Simulation summary

## Ca₂GaGe₄Pd₃ (P-4m2)
r2SCAN results
lateral contraction ratio ν: 0.39
D_calc: 6.68 g/cc
K: 89.7 GPa